Calculated properties

Mg3ZnO4 [Cm], holes / HSE06+SOC / highest power factor over relaxation time (300 K) 19 ×10¹⁰ W/(m K² s) / highest power factor over relaxation time (600 K) 38 ×10¹⁰ W/(m K² s) / highest power factor over relaxation time (900 K) 49 ×10¹⁰ W/(m K² s)
tetragonal La<sub>2</sub>SrS<sub>2</sub>F<sub>4</sub> [#139], mobile holes (h⁺) / r2SCAN+SOC / highest power factor over relaxation time (300 K) 8.1 ×10¹⁰ W/(m K² s) / highest power factor over relaxation time (600 K) 31 ×10¹⁰ W/(m K² s) / highest power factor over relaxation time (900 K) 57 ×10¹⁰ W/(m K² s)
monoclinic C<sub>4</sub>H<sub>10</sub>CaN<sub>2</sub>O<sub>10</sub> [#15], mobile holes (h⁺) / r2SCAN+SOC (remark: The holes are so heavy that they may hop rather than move in bands, which the calculation assumes) / highest power factor over relaxation time (300 K) 3.6 ×10¹⁰ W/(m K² s) / highest power factor over relaxation time (600 K) 2.7 ×10¹⁰ W/(m K² s) / highest power factor over relaxation time (900 K) 2.4 ×10¹⁰ W/(m K² s)
orthorhombic LaRbF<sub>4</sub> [#62], n-type conduction / r2SCAN+SOC (remark: The electrons are so heavy that they may hop rather than move in bands, which the calculation assumes) / highest power factor over relaxation time (300 K) 1.7 ×10¹⁰ W/(m K² s) / highest power factor over relaxation time (600 K) 1.3 ×10¹⁰ W/(m K² s) / highest power factor over relaxation time (900 K) 1.1 ×10¹⁰ W/(m K² s)
LiSr3SbO6 [R-3c], holes / r2SCAN+SOC / highest power factor over relaxation time (300 K) 15 ×10¹⁰ W/(m K² s) / highest power factor over relaxation time (600 K) 25 ×10¹⁰ W/(m K² s) / highest power factor over relaxation time (900 K) 28 ×10¹⁰ W/(m K² s)
montroydite (mercury monoxide), mobile holes (h⁺) / r2SCAN+SOC / highest power factor over relaxation time (300 K) 25 ×10¹⁰ W/(m K² s) / highest power factor over relaxation time (600 K) 60 ×10¹⁰ W/(m K² s) / highest power factor over relaxation time (900 K) 85 ×10¹⁰ W/(m K² s)
CuAu-ordered InAlAs2 [P-4m2], electrons / HSE06+SOC / highest power factor over relaxation time (with a coefficient of at least 100 microvolt per K, 300 K) 1.3 ×10¹⁰ W/(m K² s) / highest power factor over relaxation time (with a coefficient of at least 100 microvolt per K, 600 K) 3.6 ×10¹⁰ W/(m K² s)
monazite-type yttrium(III) phosphate, n-type conduction / HSE06+SOC / highest power factor over relaxation time (300 K) 8.9 ×10¹⁰ W/(m K² s) / highest power factor over relaxation time (600 K) 20 ×10¹⁰ W/(m K² s) / highest power factor over relaxation time (900 K) 25 ×10¹⁰ W/(m K² s)
tetragonal ordered Cd<sub>0.5</sub>Zn<sub>0.5</sub>SiP<sub>2</sub> [#82], mobile holes (h⁺) / HSE06+SOC / highest power factor over relaxation time (300 K) 21 ×10¹⁰ W/(m K² s) / highest power factor over relaxation time (600 K) 60 ×10¹⁰ W/(m K² s) / highest power factor over relaxation time (900 K) 88 ×10¹⁰ W/(m K² s)
cubic AlLiGe [#216], mobile holes (h⁺) / HSE06+SOC / highest power factor over relaxation time (with a coefficient of at least 100 microvolt per K, 300 K) 10 ×10¹⁰ W/(m K² s)
tetragonal dibarium titanate [#139], n-type conduction / HSE06+SOC / highest power factor over relaxation time (300 K) 8.8 ×10¹⁰ W/(m K² s) / highest power factor over relaxation time (600 K) 17 ×10¹⁰ W/(m K² s) / highest power factor over relaxation time (900 K) 25 ×10¹⁰ W/(m K² s)
tetragonal Hg<sub>2</sub>CuBS<sub>4</sub> [#82], mobile holes (h⁺) / HSE06+SOC / highest power factor over relaxation time (with a coefficient of at least 100 microvolt per K, 300 K) 26 ×10¹⁰ W/(m K² s)